[r2SCAN meta-GGA] BaSrIn (Pnma): wavelength of the dip in reflectivity = 460 nm, reflectance at the local minimum of the reflection spectrum = 39 %